When Hf2GeN (space group P63/mmc) ((0001) biaxial strain, ε = +1.2%) is calculated with HSE06, the density of states within about 0.2 eV of the Fermi level is 0.315 states/eV per atom and the mean in-plane stress, positive in tension is 2.988 GPa.
We ran HSE06 on Sc2RuGa (space group P4/mmm) (1.5 GPa) and found that its lowest optical phonon at the zone centre (negative if imaginary) is 138.5 cm⁻¹.
We ran r²SCAN shifted to the HSE06 gap on K2Li4UO6 (space group P-3m1) and found that its refractive index at long wavelengths is 1.76, its electronic permittivity is 3.11, its refractive index at 589 nm is 1.79, its birefringence at long wavelengths is 0.008, its birefringence at 589 nm is 0.010 and its Abbe number is 38.
We ran r2SCAN on CaV2O6 (space group C2/m) and found that its hole Frohlich coupling is 5.39, its hole polaron binding is 405 meV and its mean longitudinal polar phonon is 70 meV.